Computed values

According to r2SCAN+rVV10, SiSeS (No. 65) has a mean on-site force constant Φ_ii of Si of 283 N/m, a mean on-site force constant Φ_ii of Se of 144 N/m and a mean on-site force constant Φ_ii of S of 186 N/m.
At the r2SCAN+rVV10 level, In2Se3 (R-3c) shows a mean on-site force constant Φ_ii of In of 96 N/m and a mean on-site force constant Φ_ii of Se of 104 N/m.